[r²SCAN with HSE06 band edges] CuScHfS4 [Imma, no. 74], Cu-on-Sc antisite (CuSc), in the growth that favours it most (remark: further charges may be stable): formation energy in the -1 charge state with the Fermi level at the valence band maximum = 1.42 eV, formation energy in the -2 charge state with the Fermi level at the valence band maximum = 2.27 eV
[r²SCAN with HSE06 band edges] strontianite (SrCO3), F dopant on an O site (FO), site 4c at 0.1 0.25 0.59, in the growth that favours it most (remark: further charges may be stable): formation energy in the +1 charge state with the Fermi level at the valence band maximum = -0.93 eV, formation energy in the 0 charge state with the Fermi level at the valence band maximum = 2.44 eV, formation energy in the -1 charge state with the Fermi level at the valence band maximum = 5.82 eV
[r²SCAN with HSE06 band edges] wurtzite BP, O dopant on a P site (OP), in the growth that favours it most: formation energy in the +1 charge state with the Fermi level at the valence band maximum = 4.36 eV, formation energy in the 0 charge state with the Fermi level at the valence band maximum = 4.38 eV, formation energy in the -1 charge state with the Fermi level at the valence band maximum = 6.00 eV
[r²SCAN with HSE06 band edges] chalcopyrite MgSiP2 [I-42d], Si on P's site, in the growth that favours it most: formation energy in the +3 charge state with the Fermi level at the valence band maximum = 1.80 eV, formation energy in the +2 charge state with the Fermi level at the valence band maximum = 1.32 eV, formation energy in the +1 charge state with the Fermi level at the valence band maximum = 1.27 eV, formation energy in the 0 charge state with the Fermi level at the valence band maximum = 1.79 eV, formation energy in the -1 charge state with the Fermi level at the valence band maximum = 3.02 eV
[r²SCAN with HSE06 band edges] Hf2(CN2)N2 [P-3m1], Si on N's site, site 2c at 0 0 0.15, in equilibrium with the phases into which the crystal would decompose (remark: further charges may be stable): formation energy in the +3 charge state with the Fermi level at the valence band maximum = 3.21 eV, formation energy in the +2 charge state with the Fermi level at the valence band maximum = 4.69 eV, formation energy in the +1 charge state with the Fermi level at the valence band maximum = 5.43 eV, formation energy in the 0 charge state with the Fermi level at the valence band maximum = 7.48 eV, formation energy in the -1 charge state with the Fermi level at the valence band maximum = 9.67 eV
[r²SCAN+rVV10 with HSE06 band edges] ordered Ga0.8Al0.2Sb [R3m, no. 160], H interstitial (H_i), in the growth that favours it most: formation energy in the +1 charge state with the Fermi level at the valence band maximum = 1.63 eV, formation energy in the -1 charge state with the Fermi level at the valence band maximum = 2.18 eV
[r²SCAN with HSE06 band edges] AgZnPO4 [P21], interstitial Ag, in equilibrium with the phases into which the crystal would decompose: formation energy in the +1 charge state with the Fermi level at the valence band maximum = -0.88 eV, formation energy in the -1 charge state with the Fermi level at the valence band maximum = 5.15 eV
[r²SCAN with HSE06 band edges] columbite-type MgV2O6, Ni dopant on a Mg site (Ni_Mg), in the growth that favours it most (remark: further charges may be stable): formation energy in the +2 charge state with the Fermi level at the valence band maximum = -1.67 eV, formation energy in the +1 charge state with the Fermi level at the valence band maximum = -0.86 eV, formation energy in the 0 charge state with the Fermi level at the valence band maximum = 0.10 eV
[r²SCAN with HSE06 band edges] NdB3O6 [C2/c], Zr on Nd's site, in the growth that favours it most: formation energy in the +1 charge state with the Fermi level at the valence band maximum = -2.38 eV, formation energy in the 0 charge state with the Fermi level at the valence band maximum = 2.33 eV, formation energy in the -1 charge state with the Fermi level at the valence band maximum = 8.08 eV, formation energy in the -2 charge state with the Fermi level at the valence band maximum = 13.97 eV, formation energy in the -3 charge state with the Fermi level at the valence band maximum = 20.93 eV
[r²SCAN with HSE06 band edges] CaPbF6 [Fm-3m, no. 225], Sb dopant on a Pb site (SbPb), in equilibrium with the phases into which the crystal would decompose (remark: further charges may be stable): formation energy in the +1 charge state with the Fermi level at the valence band maximum = -3.03 eV
[r²SCAN with HSE06 band edges] MgCd2ZnO4 [Imma], Li on Zn's site, in the growth that favours it most (remark: further charges may be stable): formation energy in the +1 charge state with the Fermi level at the valence band maximum = 1.48 eV, formation energy in the 0 charge state with the Fermi level at the valence band maximum = 1.27 eV, formation energy in the -1 charge state with the Fermi level at the valence band maximum = 1.44 eV
[r²SCAN+rVV10 with HSE06 band edges] SrLaAgSe2S [Cmcm, no. 63], Zr dopant on a La site (ZrLa), in the growth that favours it most (remark: further charges may be stable): formation energy in the +1 charge state with the Fermi level at the valence band maximum = -0.07 eV, formation energy in the 0 charge state with the Fermi level at the valence band maximum = 1.64 eV, formation energy in the -1 charge state with the Fermi level at the valence band maximum = 4.38 eV
[r²SCAN with HSE06 band edges] BaMgTe2O7 [Ama2, no. 40], C dopant on an O site (CO), site 4b at 0.25 0.49 0.96, in the growth that favours it most (remark: further charges may be stable): formation energy in the 0 charge state with the Fermi level at the valence band maximum = 6.37 eV
[r²SCAN+rVV10 with HSE06 band edges] Cu2MgSiTe4 [I-42m, no. 121], Cu vacancy (VCu), in the growth that favours it most: formation energy in the 0 charge state with the Fermi level at the valence band maximum = 0.59 eV, formation energy in the -1 charge state with the Fermi level at the valence band maximum = 0.66 eV
[r²SCAN with HSE06 band edges] ZnSiAsP [Cc, no. 9], O dopant on a P site (OP), in the growth that favours it most: formation energy in the +1 charge state with the Fermi level at the valence band maximum = 1.34 eV, formation energy in the 0 charge state with the Fermi level at the valence band maximum = 2.74 eV, formation energy in the -1 charge state with the Fermi level at the valence band maximum = 3.67 eV
[r²SCAN with HSE06 band edges] Y3CuGeSe7 [P6_3, no. 173], Se vacancy (VSe), site 6c at 0.09 0.57 0.75, in the growth that favours it most (remark: further charges may be stable): formation energy in the +2 charge state with the Fermi level at the valence band maximum = 0.12 eV, formation energy in the +1 charge state with the Fermi level at the valence band maximum = 0.97 eV, formation energy in the 0 charge state with the Fermi level at the valence band maximum = 1.28 eV
[r²SCAN with HSE06 band edges] Lu3AlO6 [Cmc2_1, no. 36], Lu interstitial (Lu_i), in the growth that favours it most: formation energy in the +3 charge state with the Fermi level at the valence band maximum = -4.85 eV, formation energy in the +2 charge state with the Fermi level at the valence band maximum = -0.76 eV, formation energy in the +1 charge state with the Fermi level at the valence band maximum = 3.13 eV, formation energy in the 0 charge state with the Fermi level at the valence band maximum = 8.45 eV, formation energy in the -1 charge state with the Fermi level at the valence band maximum = 14.26 eV, formation energy in the -2 charge state with the Fermi level at the valence band maximum = 19.45 eV
[r²SCAN with HSE06 band edges] tetragonal rutile SnO2, Cl dopant on an O site (ClO), in the growth that favours it most (remark: further charges may be stable): formation energy in the 0 charge state with the Fermi level at the valence band maximum = 2.83 eV
[r²SCAN with HSE06 band edges] MgTeO4 [P2/c, no. 13], Li dopant on a Mg site (LiMg), in equilibrium with the phases into which the crystal would decompose (remark: further charges may be stable): formation energy in the 0 charge state with the Fermi level at the valence band maximum = 2.05 eV, formation energy in the -1 charge state with the Fermi level at the valence band maximum = 3.40 eV
[r²SCAN with HSE06 band edges] ordered In0.5Ga0.5N [I-42d, no. 122], Fe dopant on a Ga site (FeGa), in equilibrium with the phases into which the crystal would decompose: formation energy in the 0 charge state with the Fermi level at the valence band maximum = 0.47 eV
[r²SCAN with HSE06 band edges] BaMg(CO3)2 [R-3, no. 148], Ba vacancy (VBa), in the growth that favours it most (remark: further charges may be stable): formation energy in the -1 charge state with the Fermi level at the valence band maximum = 3.78 eV, formation energy in the -2 charge state with the Fermi level at the valence band maximum = 5.74 eV
[r²SCAN with HSE06 band edges] 8H-SiC [P6_3mc, no. 186], P dopant on a C site (PC), site 2b at 1/3 2/3 0.47, in the growth that favours it most: formation energy in the +1 charge state with the Fermi level at the valence band maximum = -0.10 eV
[r²SCAN with HSE06 band edges] CaSiN2 [Pbca], interstitial N, in the growth that favours it most (remark: further charges may be stable): formation energy in the +2 charge state with the Fermi level at the valence band maximum = 1.79 eV, formation energy in the +1 charge state with the Fermi level at the valence band maximum = 2.21 eV, formation energy in the 0 charge state with the Fermi level at the valence band maximum = 3.29 eV, formation energy in the -1 charge state with the Fermi level at the valence band maximum = 5.25 eV, formation energy in the -2 charge state with the Fermi level at the valence band maximum = 9.46 eV
[r²SCAN with HSE06 band edges] CuInHfS4 [Imma, no. 74], Sn dopant on an In site (SnIn), in the growth that favours it most: formation energy in the +1 charge state with the Fermi level at the valence band maximum = -0.89 eV, formation energy in the 0 charge state with the Fermi level at the valence band maximum = 0.39 eV, formation energy in the -1 charge state with the Fermi level at the valence band maximum = 1.67 eV
[r²SCAN with HSE06 band edges] ordered Mg0.5Hg0.25Zn0.25S [I-42m, no. 121], H interstitial (H_i), in the growth that favours it most: formation energy in the +1 charge state with the Fermi level at the valence band maximum = -0.29 eV, formation energy in the -1 charge state with the Fermi level at the valence band maximum = 4.42 eV
[r²SCAN+rVV10 with HSE06 band edges] γ-Sr2GeSe4, Ge vacancy (VGe), in the growth that favours it most: formation energy in the -4 charge state with the Fermi level at the valence band maximum = 10.49 eV
[r²SCAN+rVV10 with HSE06 band edges] CaAs [P-62m], As vacancy, site 4h at 1/3 2/3 0.22, in the growth that favours it most: formation energy in the +1 charge state with the Fermi level at the valence band maximum = 0.30 eV, formation energy in the 0 charge state with the Fermi level at the valence band maximum = 0.62 eV, formation energy in the -1 charge state with the Fermi level at the valence band maximum = 1.05 eV
[r²SCAN with HSE06 band edges] Cd3ZnS4 [P-43m], Zn vacancy, in the growth that favours it most (remark: further charges may be stable): formation energy in the +4 charge state with the Fermi level at the valence band maximum = 1.03 eV, formation energy in the +3 charge state with the Fermi level at the valence band maximum = 1.20 eV, formation energy in the +2 charge state with the Fermi level at the valence band maximum = 1.20 eV, formation energy in the 0 charge state with the Fermi level at the valence band maximum = 2.71 eV, formation energy in the -1 charge state with the Fermi level at the valence band maximum = 3.35 eV, formation energy in the -2 charge state with the Fermi level at the valence band maximum = 4.51 eV
[r²SCAN with HSE06 band edges] alpha-CuInSe2, Se interstitial (Se_i), in the growth that favours it most: formation energy in the 0 charge state with the Fermi level at the valence band maximum = 1.88 eV, formation energy in the -1 charge state with the Fermi level at the valence band maximum = 3.51 eV
[r²SCAN with HSE06 band edges] scheelite-type BaMoO4, F dopant on an O site (FO), in the growth that favours it most: formation energy in the +1 charge state with the Fermi level at the valence band maximum = -2.41 eV, formation energy in the 0 charge state with the Fermi level at the valence band maximum = 1.58 eV, formation energy in the -1 charge state with the Fermi level at the valence band maximum = 6.69 eV
[r²SCAN+rVV10 with HSE06 band edges] ordered Hg0.25Zn0.75Se [Pmn2_1, no. 31], Al dopant on a Zn site (AlZn), site 2a at 0 0.83 0.49, in the growth that favours it most: formation energy in the +1 charge state with the Fermi level at the valence band maximum = -0.87 eV, formation energy in the 0 charge state with the Fermi level at the valence band maximum = 0.81 eV, formation energy in the -1 charge state with the Fermi level at the valence band maximum = 3.10 eV
[r²SCAN with HSE06 band edges] K2SrP4O12 [I-4, no. 82], K vacancy (VK), in the growth that favours it most (remark: further charges may be stable): formation energy in the 0 charge state with the Fermi level at the valence band maximum = 1.10 eV, formation energy in the -1 charge state with the Fermi level at the valence band maximum = 3.13 eV